First-principles data

Formula; Space group; Theory; Remark; Result
orthorhombic tin dichloride difluoride; Cmce, #64; r²SCAN; -; net magnetic moment 0.00 μB/formula unit
monoclinic FePt2SbO8; P2, #3; r2SCAN+U; -; total magnetic moment per formula unit 0.00 μ_B
Heusler ZnCo2Ge; -; r²SCAN; other calculations of this phase find no net moment; magnetic moment 0.92 μB/formula unit
rutile vanadium dioxide; -; GGA-PBEsol; -; magnetic moment 1.00 μB/formula unit
tetragonal Ba3CrO5; I4/mcm, #140; r2SCAN+U; -; total spin moment 0.00 μB per formula unit
orthorhombic Ge2Si; Cmcm, #63; r²SCAN; -; total magnetic moment per formula unit 0.00 μ_B
rhombohedral Ba3Ru2IrO9; R-3m, #166; r²SCAN; -; total magnetic moment 0.00 μB/formula unit
MgPd3HgIn; P4mm; r²SCAN; -; net moment per formula unit 0.00 μB
triclinic Tl2SnS3; P-1, #2; r²SCAN; -; magnetic moment 0.00 μB per formula unit
tetragonal AgAuAl2Se4; I-4, #82; r²SCAN; -; total spin moment 0.00 μB/formula unit
Sr2HfO4; P42/ncm; PBE0; -; total spin moment 0.00 μB/formula unit
monoclinic TlYI4; P2/c, #13; r²SCAN; -; magnetic moment 0.00 μB/formula unit
orthorhombic Fe3NiB2; Fmm2, #42; optB86b-vdW; -; total spin moment per formula unit 5.83 μB
monoclinic LiVP3O10H; C2, #5; GGA-PBE; another spin order may be lower; magnetic moment 2.00 μB per formula unit
tetragonal Fe4Co3Ni; P4/mmm, #123; GGA-PBE; -; net moment 16.78 μB/formula unit
trigonal Bi2Hf5N4; P-3m1, #164; r2SCAN+rVV10; -; total magnetic moment per formula unit 0.00 μB
triclinic barium pyrosulfate; P1, #1; HSE; -; total magnetic moment per formula unit 0.00 μ_B
monoclinic HgHfO3; P2_1/m, #11; HSE; -; magnetic moment 0.00 μB per formula unit
siderite (ferrous carbonate); -; vdW-DF3-opt2; in its own antiferromagnetic order; total spin moment 0.00 μB per formula unit
tetragonal IrBe2B2; I4/mmm, #139; GGA-PBE; -; magnetic moment per formula unit 0.00 μB
rhombohedral Ti4Ta3N7; R3, #146; r²SCAN; -; net moment per formula unit 0.00 μB
Ti2SnC; R3m; GGA-PBEsol; -; magnetic moment 0.00 μB per formula unit
trigonal Re3CN; P-3m1, #164; r²SCAN; -; total spin moment per formula unit 0.00 μB
Na3Ni10O20; P2/m; r2SCAN+rVV10; the magnetic order is undecided; net moment per formula unit 0.00 μB